| crystal | symmetry | theory | unit cell volume [Å³] | number of atoms in the cell |
|---|---|---|---|---|
| trigonal Ga3Mo4Se11 | P321 | r2SCAN+rVV10 | 813.2 | 36 |